When LiCu₂TaSeS₃ (Imm2, #44) is calculated with PBEsol, the energy relative to the ordered Cm structure is 1.713 meV/atom.